DFT results

## LaY4Rh5 [P4/mmm]
r2SCAN meta-GGA results
unit-cell volume (10 atoms): 205.1 Å³

## CeZnSbO [P4/nmm]
MACE-MPA-0 (machine-learned potential) results
unit-cell volume (8 atoms): 166.3 Å³

## Al4IrCo5WTi [Pmmm]
MACE-MPA-0 (machine-learned potential) results
unit-cell volume: 152.7 Å³
number of atoms in the cell: 12

## SnZrCaPbO6 [F-43m]
SevenNet-0 (machine-learned potential) results
unit-cell volume: 566.6 Å³
number of atoms in the cell: 40

## ordered Hf0.5Ti0.5O2 [P-1]
r²SCAN+rVV10 results
unit-cell volume: 128.9 Å³
number of atoms in the cell: 12

## LaBaAs [Fmmm]
HSEsol results
unit-cell volume: 778.4 Å³
number of atoms in the cell: 24

## InPt2La [R-3m]
r2SCAN meta-GGA results
unit-cell volume (hexagonal axes): 269.3 Å³
number of atoms in the cell: 12
volume per atom: 22.44 Å³

## AgRbCsAsCl6 [F-43m]
TPSS results
unit-cell volume (40 atoms): 1152 Å³
volume per atom: 28.81 Å³